Calculated properties

Calculations on rhombohedral Ra₂YWO₆ (space group R-3m) with r²SCAN+U shifted to the HSE06 gap yield a n∞ of 2.30, a high-frequency relative permittivity of 5.28, a refractive index n (λ = 589 nm) of 2.01, a birefringence Δn at long wavelengths of 0.089, a refractive-index anisotropy at 589 nm of 0.229 and a photon energy at which the direct absorption coefficient reaches 1 μm⁻¹ of 1.29 eV. Calculations on ZrTi2Se6 (space group C2/m) with r²SCAN+rVV10 yield an occupation n_4d per Zr atom of 2.7, an occupation n_3d per Ti atom of 2.6, an occupied Ti 3d band center relative to the Fermi level of -2.99 eV, an occupation n_4p per Se atom of 4.5 and an occupied Se 4p band center relative to the Fermi level of -2.88 eV. With HSE06+D3, we obtain for orthorhombic CsTiNbO₅ (space group Pnma) a computed Eg^dir of 4.71 eV, a computed band gap with SOC of 4.47 eV, a ρ of 4.91 g/cm^3 and an energy relative to competing phases of -25 meV atom⁻¹. Calculations on trigonal RbGaSiO₄ (space group P31c) with DFT-r2SCAN yield an occupation n_3p per Si atom of 0.9, a normalized first moment of the occupied Si 3p projected density of states about the VBM of -3.63 eV, an occupation n_2p per O atom of 5.1 and a normalized first moment of the occupied O 2p projected density of states about the VBM of -2.10 eV. Calculations on the point defect In(Ti) (site 1 of 6) in Magnéli phase Ti₅O₉ (1 in 10) with DFT-PBEsol yield a substitutional energy of 4.10 eV. With DFT-r2SCAN, we obtain for silicon (001) contacted by Y₃Si₅, with Cl segregated at the interface an interface energy of 0.47 J/m². Calculations on monoclinic Zn₂P₂O₇ (space group C2) with DFT-r2SCAN yield an occupation n_3d per Zn atom of 9.9, a normalized first moment of the occupied Zn 3d projected density of states about the VBM of -3.95 eV, an occupation n_3p per P atom of 1.1, a normalized first moment of the occupied P 3p projected density of states about the VBM of -5.34 eV, an occupation n_2p per O atom of 5.1 and a normalized first moment of the occupied O 2p projected density of states about the VBM of -3.04 eV. Calculations on CuAl2-type Ta₂Ni with EAM (force field) yield a softest optical mode frequency at q = 0 (negative if unstable) of 75.65 cm⁻¹. Calculations on the point defect Ca(In) in monoclinic CaInF₅ (space group C2/c) with r²SCAN with HSE06 band edges (remark: further charges may be stable) yield a transition level ε(0/1-) measured from the VBM of 3.30 eV and a transition level ε(0/1-) measured down from the CBM of 4.07 eV. Calculations on tetragonal Zr₄CrZn₃ (space group P4/mmm) with DFT-r2SCAN yield a DOS(EF) of 0.54 per eV per atom. With DFT-r2SCAN, we obtain for orthorhombic Lu₂TiO₅ (space group Cmcm) a r2SCAN electronic dielectric constant of 4.18. Calculations on tetragonal Ba₂ZnTe₂F₂ (space group P-4m2) (+2.25% shear strain between [001] and [100]) with DFT-PBEsol yield a softest optical mode frequency at q = 0 (negative if unstable) of 60.06 cm⁻¹, a relative permittivity εr (electronic contribution, averaged over directions) of 5.867 and a n_avg (long-wavelength limit, mean over directions) of 2.422.